{"compound": "PdSe2Sn", "space_group": "Pmn2_1, orthorhombic", "method": "DFT (r2SCAN)", "elastic stiffness C11 [GPa]": 91.7, "elastic stiffness C12 [GPa]": 55.5, "elastic stiffness C13 [GPa]": 64.9, "elastic stiffness C22 [GPa]": 132, "elastic stiffness C23 [GPa]": 60.2, "elastic stiffness C33 [GPa]": 113}